Calculated properties

When GaAlP2 (P-4m2) is calculated with HSE06 (remark: doubtful: it includes the strain energy of another functional's geometry), the E_mix (ref. AlP and GaP, both F-43m) is 2.425 meV per atom.